amorphous Al$_{0.74}$Hf$_{0.26}$O$_{x}$ / r²SCAN+rVV10 (remark: a learned potential made the glass) / density (d) 5.211 g/cm3 / Young's modulus of elasticity 154.673 GPa / average coordination number of the cations 5.084 / mean bond distance 1.901 Å / ΔE$_{form}$ -3.356 eV atom⁻¹
NaMnScTe$_{3}$ [Cmcm] / hybrid DFT (HSE06) / computed E$_{gap}$ 1.79 eV
Sr$_{7}$Bi$_{23}$O$_{40}$ [C2/m] / r²SCAN+rVV10 / theoretical density 7.82 g/cm3 / energy above the convex hull of competing phases 82 meV per atom / cohesive energy 4.29 eV atom⁻¹ / density of states at the Fermi level 0.12 per eV per atom
Zn$_{5}$HgTe$_{6}$ [P1] / DFT (r2SCAN) (remark: doubtful) / reciprocal of the direction-averaged inverse hole effective mass 0.328 mₑ
Bi$_{2}$NiO$_{6}$ [Pnnm], temperature: 600 K / r²SCAN+U / κ$_{L}$ 5.9 W/(m·K) / lattice contribution to thermal conductivity in the isotopically pure limit 5.9 W/(m·K) / κ$_{ph}$ with boundary scattering for 100 nm grains 4.0 W/(m·K) / lattice heat diffusivity 2.0 mm²/s / ρc_v 2.95 MJ/(m³ K) / heat-capacity-weighted anharmonic phonon linewidth as a percentage of frequency 2.6
F-43m ZnTe(110) on Fm-3m YN(100), fit 2 / r²SCAN+rVV10 with HSE06 band edges / valence band offset E$_{v}$(film) − E$_{v}$(substrate) 0.0702 eV / conduction band offset E$_{c}$(film) − E$_{c}$(substrate) 1.04 eV
Ba$_{2}$SrBr$_{6}$ [P-62m] / vdW-DF3-opt1 / shear modulus (VRH average) 16.04 GPa / Hill-averaged Young's modulus 41.86 GPa / c$_{11}$ 57.68 GPa / c$_{12}$ 29.13 GPa / c$_{13}$ 25.32 GPa
La4Zr3O12 [P-1] / DFT (r2SCAN) / hull distance 41 meV per atom / cohesive energy 7.26 eV atom⁻¹ / theoretical density 5.96 g/cm3
TaCuGaAl [Pmmm] / DFT (r2SCAN) / ε″ (interband, 0.5 eV) 18 / ε″ (interband, 0.75 eV) 14 / ε″ (interband, 1 eV) 11 / ε″ (interband, 1.25 eV) 12 / ε″ (interband, 1.5 eV) 15 / ε″ (interband, 2 eV) 16
Dy$_{2}$Rh$_{3}$Sn$_{5}$ [Cmc2$_{1}$] / DFT (r2SCAN) / N(E$_{F}$) 0.39 per eV per atom
ThGa$_{2}$ [I4$_{1}$/amd], (103) surface plane / DFT (PBEsol) / work function Φ 4.13 eV
AgPt$_{2}$Te$_{3}$ [P-3m1] / DFT (r2SCAN) / V$_{zz}$(Ag) -1.30 ×10²¹ V/m² / electric field gradient asymmetry η at the silver nucleus 0.00 / V$_{zz}$(Te) -14.9 ×10²¹ V/m² / electric field gradient asymmetry η at the tellurium nucleus 0.91
Y3IrAl3SnGe [P-6], +1.5% uniaxial strain along [11-20], other dimensions held / HISS / computed E$_{gap}$ 0.00 eV
amorphous Se$_{0.71}$As$_{0.24}$Ga$_{0.05}$ / r²SCAN+rVV10 (remark: a learned potential made the glass) / density (d) 4.471 g/cm3 / Young's modulus of elasticity 16.676 GPa / ⟨CN⟩ 2.370 / mean bond distance 2.410 Å / ΔE$_{form}$ -0.066 eV atom⁻¹
CaCu(CO$_{3}$)$_{2}$ [P-1] / r²SCAN+U / opposite-spin valence band edge below the VBM 0.08 eV / onset of opposite-spin states above the bottom of the conduction band 3.17 eV
MnV$_{5}$O$_{12}$ [C2] / hybrid DFT (HSE06) / computed E$_{gap}$ 0.93 eV
HfO$_{2}$ [Pca2$_{1}$], complex of an yttrium-on-hafnium substitution and the oxygen vacancy / hybrid DFT (HSE06) / E(2+/+) - E$_{VBM}$ 0.35 eV / E$_{CBM}$ - E(2+/+) 5.73 eV / E(+/0) - E$_{VBM}$ 3.88 eV / E$_{CBM}$ - E(+/0) 2.20 eV / E(0/−) - E$_{VBM}$ 4.43 eV / E$_{CBM}$ - E(0/−) 1.66 eV
monazite-type PbSeO$_{4}$ / DFT (r2SCAN) / C$_{44}$ 25.1 GPa / C$_{55}$ 17.8 GPa / C$_{66}$ 17.7 GPa / C$_{15}$ -1.3 GPa / C$_{25}$ -7.4 GPa / C$_{35}$ -8.1 GPa
Ta$_{2}$WVC$_{4}$ [Cmmm] / hybrid DFT (HSE06) / mean density of states in a window of roughly ±0.2 eV centred on E$_{F}$ 0.370 states/eV per atom
YRuF$_{6}$ [R-3] / DFT (r2SCAN) / C$_{11}$ 29.3 GPa / C$_{12}$ -12.5 GPa / C$_{13}$ 13.9 GPa / C$_{33}$ 50.6 GPa / C$_{44}$ 32.9 GPa / C$_{14}$ -17.1 GPa
Ti6CN [C2/m] / DFT (r2SCAN) / colour parameter L* 76 / color coordinate a* 1 / b* coordinate in CIELAB colour space 2 / metric chroma C*$_{ab}$ 2
TaCuZn$_{2}$ [P4/mmm] / DFT (r2SCAN) / DOS(E$_{F}$) (with SOC) 0.34 per eV per atom / E$_{coh}$ (SOC) 3.67 eV atom⁻¹
CaAlSiN$_{3}$ [Cc] / r²SCAN+rVV10 / cell volume per atom 11.6 Å³ per atom
Na2Er2B2TeO10 [P21/c] / DFT (r2SCAN) / effective mass of holes at 3° to the a-axis 6.2 mₑ / effective mass of holes in the b direction 32 mₑ / hole mass 3° off the ab-plane normal 43 mₑ